DFT results

With MACE-MPA-0 (machine-learned potential), we obtain for tetragonal CsKNa2 (P4/mmm, no. 123) a formation energy per atom of 0.03 eV/atom.
Calculations on monoclinic GdPtCu2Zn2 (Cm, no. 8) with r²SCAN+rVV10 yield a formation energy per atom of -0.47 eV/atom.
Calculations on cubic Ti2TcAl (Fm-3m, no. 225) with r2SCAN meta-GGA yield a formation energy per atom of -0.52 eV/atom.
Calculations on orthorhombic MgRhB4 (Cmmm, no. 65) with r2SCAN meta-GGA yield a formation energy per atom of -0.25 eV/atom.